{"formula": "rhombohedral chromium titanium oxide Cr3Ti3O8", "sg": "R-3m, rhombohedral", "xc": "r2SCAN", "volume per atom [Å³ per atom]": 11.0}
{"formula": "tetragonal B2NAs", "sg": "P-4m2, tetragonal", "case": "under biaxial strain of -1% in the (100) plane", "xc": "revTPSS", "volume per atom [Å³ per atom]": 9.4}